DFT results

Ru3IrO8 (R-3) | PBEsol+DMFT | electronic heat capacity coefficient γ: 20.11 mJ/(mol K²)
SrCaSb (I4/mmm) | PET-OMAD-S (machine-learned potential) | entropy at 298.15 K: 133.86 J/(mol K)
Sr2RhSb2 (C2/m) | r2SCAN+rVV10 | energy above hull: 80 meV/atom | cohesive energy: 4.00 eV/atom | states at Fermi level: 0.62 per eV per atom | unenhanced Sommerfeld coefficient: 7.25 mJ/(mol K²) | density: 6.09 g/cm³ | formation energy with spin-orbit coupling: -0.943 eV/atom
Co2CaSiSb (I4mm), under biaxial strain of +2.4% in the (001) plane, other dimensions fixed | PBEsol+DMFT | electronic heat capacity coefficient γ: 12.725 mJ/(mol K²)